First-principles data

compound & symmetry & theory & result \\
\hline
Fr4CrS4 & P42/nmc, no. 137 & r²SCAN+rVV10 & nearest-neighbour Cr–S distance 2.20 Å; nearest-neighbour Fr–S distance 3.56 Å \\
AuPaBr6 & P-1, no. 2 & r²SCAN+rVV10 & occupied Br 4p band centre relative to the VBM -1.98 eV \\